Calculated properties

[DFT-r2SCAN] MnFe in Pmmn, (100) surface: vacuum work function = 3.64 eV
[DFT-r2SCAN] AmNaO8W2 in No. 82: E_hull = 0.0 meV/atom, crystal binding energy relative to isolated atoms = 6.12 eV per atom, calculated density = 7.97 g/cm^3, formation energy per atom including spin-orbit coupling = -2.615 eV per atom
[DFT-r2SCAN] Cd2SiTe4 in No. 121: wavenumber of the lowest-lying optical phonon at the Brillouin zone centre (negative if imaginary) = 42.75 cm-1, average ε∞ = 7.320, orientationally averaged refractive index in the long-wavelength limit = 2.706, birefringence (ne − no) = 0.005
[r2SCAN shifted to the HSE06 gap] CdO6RhTe in No. 163: refractive index n (λ → ∞) = 2.55, electronic dielectric constant = 6.53, long-wavelength refractive-index anisotropy = 0.483, birefringence Δn at 589 nm = 2.396, direct absorption onset at α = 1 μm⁻¹ = 1.70 eV
[r2SCAN+rVV10] Ga2NiSc in No. 63: ΔEf = -0.71 eV per atom
[DFT-PBEsol] CaCu2Sn2 in No. 12, same cell size and shape as SrCu2Sn2: wavenumber of the lowest-lying optical phonon at the Brillouin zone centre (negative if imaginary) = 90.43 cm-1
[r2SCAN and r2SCAN+rVV10] AgBaSeTe2Y in No. 63: electronic dielectric constant = 7.58, vibrational part of the static dielectric constant = 7.67, refraction index = 2.75, refractive index anisotropy (Δn) = 0.112, below-gap reflectance = 0.218, electronic polarisability = 29.5 Å³ per formula unit
[the RPA on the spins' coupling (on r2SCAN+U's orbitals)] CoAl2O4 in Fd-3m: RPA ferromagnetic stabilization energy = -8 meV per magnetic atom
[DFT-r2SCAN] FGdO3S in No. 11: ΔEf = -2.71 eV per atom
[DFT-r2SCAN] Ni2In-type FeGeMn: reflectivity (450 nm) = 48 %, reflectivity (550 nm) = 52 %, reflectivity (633 nm) = 52 %, reflectivity (650 nm) = 53 %
[DFT-r2SCAN] Pd2V in No. 15, (001) face: vacuum work function = 4.54 eV
[r2SCAN+rVV10] Cl6In3Li in No. 225: E_hull = 19 meV/atom, crystal binding energy relative to isolated atoms = 3.15 eV per atom, calculated density = 3.76 g/cm^3
[DFT-r2SCAN] S3SeZn4 in No. 38: shear modulus = 21 GPa, E = 56 GPa
[AMSET without the carriers' screening of phonons (r2SCAN's bands fitted to HSE06's, with spin-orbit coupling)] Cu3TaTe4 in P-43m, temperature: 900, bands: hse06, carriers: electrons, doping: 19: n-type Seebeck coefficient S (10¹⁹ cm⁻³, 900 K, AMSET) = -544 μV K⁻¹, maximum n-type power factor at 900 K (AMSET) = 41.5 μW/(cm K²), peak n-type thermoelectric power factor S²σ at 900 K along the most favorable axis, from AMSET = 41.5 μW/(cm K²), ratio of the maximum n-type power factor along the best axis to the worst-axis power factor at the same carrier concentration (AMSET, 900 K) = 1.0, peak n-type ZT at 900 K with an assumed lattice thermal conductivity = 2.14
[HISS] Al3Cu3SeS5 in P31m, on the lattice of Sc3Cu3SeS5: theoretical energy band gap = 2.45 eV
[DFT-r2SCAN] NbMoN in P4/nmm: density of states N(E) averaged over approximately EF ± 0.4 eV = 0.299 states/eV per atom
[DFT-r2SCAN] Ga4Pt2Zr3 in No. 12: ρλ along the worst axis = 44.5 ×10⁻¹⁶ Ω m²
[DFT-r2SCAN] CoP3Si3 in No. 4, (102) face, top layer Si, then P: surface energy = 1.30 J m-2
[DFT-HSE06] Sr2LaSbO6 in P21/c, (10-1) surface, ending in O over O and O, from the bulk band edges: surface electron affinity = 0.85 eV
[DFT-HSE06] I3Mn2O5Sb3 in No. 2: theoretical direct gap Eg^dir = 2.81 eV, theoretical band gap with SOC = 2.70 eV
[DFT-r2SCAN] IrB in P4/nmm: theoretical band gap with SOC = 0.00 eV
[DFT-r2SCAN] Li4SrSb2 in R-3m: me* = 0.38 m₀
[r2SCAN+rVV10] Ba2Mg2Sb2O in P63/mmc: Ba 5p PDOS per atom integrated over occupied states = 6.0, centre of gravity of the occupied Ba 5p states with respect to the top of the valence band = -13.05 eV, Sb 5s PDOS per atom integrated over occupied states = 1.8, centre of gravity of the occupied Sb 5s states with respect to the top of the valence band = -8.28 eV, Sb 5p PDOS per atom integrated over occupied states = 4.9, centre of gravity of the occupied Sb 5p states with respect to the top of the valence band = -1.32 eV
[r2SCAN with HSE06 band edges] Bi2Si3O9 in P63/m, Si vacancy: E_ZPL (hole capture, initial charge -4) = 2.64 eV, lattice relaxation energy for hole capture by the -4 charge state = 0.95 eV, emission peak energy for radiative hole capture in charge state -4 = 1.69 eV, PL FWHM (300 K, hole capture, initial charge -4) = 0.55 eV
[DFT-r2SCAN] CH in P-3m1: shear modulus = 62 GPa, E = 144 GPa
[DFT-r2SCAN] As3NaZn4 in No. 166: static dielectric constant ε0 = 34.0
[HSE06 with spin–orbit coupling] In2SeTe2 in No. 9, electron carriers: peak relaxation-time-normalized power factor at 300 K = 9.9 ×10¹⁰ W/(m K² s), peak relaxation-time-normalized power factor at 600 K = 33 ×10¹⁰ W/(m K² s), peak relaxation-time-normalized power factor at 900 K = 56 ×10¹⁰ W/(m K² s)
[HSE06 on a learned potential's paths] 2H delafossite silver cobaltite, Ag hopping between interstitial positions, ion charge: 1, path: the easiest: Em = 0.13 eV
[optB88-vdW] C8H6Se2 in No. 14: hole conductivity effective mass (directional harmonic mean) = 2.999 m₀
[DFT-r2SCAN] GaHf6Zn in No. 123: reflectivity (450 nm) = 57 %, reflectivity (550 nm) = 63 %, reflectivity (633 nm) = 61 %, reflectivity (650 nm) = 60 %
[r2SCAN+U] BaF6MgNi in No. 163: paramagnetic Curie–Weiss temperature = -0.55 K
[r2SCAN+rVV10] RbNdS2(10-11) [R-3m] on a CuInS2(110) [I-42d] substrate: work of separation = 0.541 J m-2, minimum distance across the interface d_min = 2.33 Å, interface dipole potential = -1.79 eV